Task: estimate the LDA result for BaP3 (P21/c).
Answer: unit cell volume (Z = 4) 377.7 Å³